| crystal | symmetry | system | functional | remark | result |
|---|---|---|---|---|---|
| hexagonal Al2SnN | #194 | - | DFT (PBEsol) | - | D(E) averaged from about 0.2 eV below to about 0.2 eV above EF 0.299 states/eV per atom |
| trigonal TiPt2S3Se3 | #156 | -4.5% biaxial strain in the (0001) plane | r²SCAN+rVV10 | - | D(E) averaged from about 0.2 eV below to about 0.2 eV above EF 0.086 states/eV per atom |
| tetragonal Sc6In2CN | #123 | - | WC | - | D(E) averaged from about 0.2 eV below to about 0.2 eV above EF 0.393 states/eV per atom |
| tetragonal zirconium tritelluride (ZrTe3) | #123 | - | r²SCAN+SOC | doubtful | D(E) averaged from about 0.2 eV below to about 0.2 eV above EF 0.960 states/eV per atom |
| SrRhGe3 | I4mm | at 5 GPa | r2SCAN meta-GGA | - | D(E) averaged from about 0.2 eV below to about 0.2 eV above EF 0.323 states/eV per atom |
| rhombohedral PtTe | #166 | +0.8% biaxial strain in the (0001) plane | DFT-LDA | - | D(E) averaged from about 0.2 eV below to about 0.2 eV above EF 0.474 states/eV per atom; average Fermi velocity 7.857 10⁵ m/s |
| orthorhombic Y3ZrN4 | #65 | - | r²SCAN+rVV10 | - | D(E) averaged from about 0.2 eV below to about 0.2 eV above EF 0.142 states/eV per atom |
| orthorhombic Hf3W | #71 | - | TPSS | - | D(E) averaged from about 0.2 eV below to about 0.2 eV above EF 0.964 states/eV per atom; average Fermi velocity 3.605 10⁵ m/s |